DFT results

Sr₂AuP (No. 11), T = 300 K; r²SCAN+rVV10; lattice thermal conductivity (a) 2.0 W/(m K); lattice thermal conductivity (b) 2.0 W/(m K); lattice thermal conductivity (c) 2.0 W/(m K)
ZnMn2O4 (I41/amd), at 600 K; r²SCAN+U; lattice thermal conductivity (a) 10 W/(m K); lattice thermal conductivity (b) 10 W/(m K); lattice thermal conductivity (c) 5.7 W/(m K)